[PET-MAD-S 1.6 (machine-learned potential)] orthorhombic Li2Bi2Se3S (space group Imm2): unit cell volume = 380.7 Å³, number of formula units Z = 2
[PET-MAD-S 1.6 (machine-learned potential)] rhombohedral La3AlS6 (space group R3): volume of the conventional unit cell (hexagonal axes) = 765.7 Å³, number of formula units Z = 3, volume per atom = 25.52 Å³
[PET-MAD-S 1.6 (machine-learned potential)] rhombohedral AuInSn (space group R-3m): conventional cell volume (hexagonal axes) = 442.6 Å³, number of atoms in the cell = 18
[r2SCAN] tetragonal MgNa2SnSe4 (space group I-4): cell volume (Z = 2) = 471.0 Å³, volume per atom = 29.44 Å³
[PBEsol] tetragonal W3Cr5 (space group P4/mmm): conventional cell volume (Z = 1) = 103.4 Å³, volume per atom = 12.93 Å³
[HSE06] trigonal K2CoO2F (space group P-3m1): cell volume (Z = 1) = 75.29 Å³, volume per atom = 12.55 Å³
[r2SCAN] orthorhombic BaMgGaAl2 (space group Imm2): unit cell volume (10 atoms) = 244.7 Å³
[BEEF-vdW] orthorhombic PbCa3S4 (space group Cmmm): cell volume V = 397.9 Å³, number of formula units Z = 2
[r2SCAN] trigonal ordered Sc0.125Al0.75Ga0.125N (space group P3m1): conventional cell volume = 176.0 Å³, number of atoms in the cell = 16, volume per atom = 11.00 Å³
[PBEsol] RbNa2ReO4 (space group I-4): cell volume V = 266.7 Å³, number of atoms in the cell = 16, volume per atom = 16.67 Å³
[PET-MAD-S 1.6+D3(BJ) (machine-learned potential)] hexagonal KGaGe (space group P63/mmc): volume of the conventional unit cell = 162.2 Å³, number of formula units Z = 2, volume per atom = 27.04 Å³
[MACE-MPA-0 (machine-learned potential)] tetragonal Ti2ZnNi3Al2 (space group P-4m2): conventional cell volume (Z = 1) = 105.4 Å³
[r2SCAN] tetragonal Sc4Ru3Cu4Zn7 (space group P4/mmm): volume of the conventional unit cell = 264.6 Å³, number of atoms in the cell = 18
[PBEsol] monoclinic SrP4 (space group P21/c): unit-cell volume = 247.7 Å³, number of formula units Z = 2
[LDA] trigonal Fe2Ni3Ge (space group P-3m1): unit cell volume = 129.5 Å³, number of atoms in the cell = 12, volume per atom = 10.79 Å³
[PBEsol] Cd8Se3STe4 (space group P3m1): unit cell volume = 491.1 Å³, number of atoms in the cell = 16